First-principles data

1. Sc4Sn3O12 (P-1): r2SCAN conventional cell volume 441.2 Å³, number of atoms in the cell 38
2. La7YBi7IO32 (P1): r2SCAN conventional cell volume (Z = 1) 704.2 Å³
3. Bi8Se3Te (P3m1): GFN1-xTB (tight binding) (remark: doubtful: it relaxed to a cell whose proportions differ from the given one's by over 8%) conventional cell volume 350.6 Å³, number of atoms in the cell 12
4. Ca2LaRuO6 (C2/m): r2SCAN conventional cell volume 278.6 Å³, number of atoms in the cell 20
5. LiBa2AgBi2 (P-6m2): LDA conventional cell volume (Z = 1) 185.7 Å³
6. LaMg2P2 (P-3m1): PBEsol conventional cell volume (Z = 1) 108.8 Å³
7. ZrTi3Si4O16 (C2): r2SCAN conventional cell volume 438.2 Å³, number of formula units Z 2, volume per atom 9.130 Å³
8. Sc2InN3 (Immm): PET-MAD-S 1.6 (machine-learned potential) conventional cell volume (12 atoms) 141.2 Å³
9. tristrontium aluminate (Sr3Al2O6) (I4/mmm): SevenNet-0 (machine-learned potential) conventional cell volume (22 atoms) 291.9 Å³
10. CNH6F (R3m): vdW-DF3-opt1 conventional cell volume (hexagonal axes, 27 atoms) 220.6 Å³, volume per atom 8.169 Å³
11. BaCuAgO2 (C2/c): r2SCAN+rVV10 conventional cell volume (20 atoms) 342.3 Å³
12. FeAl2Ge (Cmc2_1): r2SCAN conventional cell volume (16 atoms) 228.6 Å³
13. zinc-blende cadmium selenide: LDA conventional cell volume 217.8 Å³, number of formula units Z 4
14. Cd3S2Te (I-4m2): r2SCAN conventional cell volume (12 atoms) 340.7 Å³
15. BaTiO3 (C2221): PBEsol conventional cell volume (60 atoms) 781.7 Å³
16. Sc3In2N5 (R-3m): PET-OMat-S (machine-learned potential) conventional cell volume (hexagonal axes) 363.8 Å³, number of formula units Z 3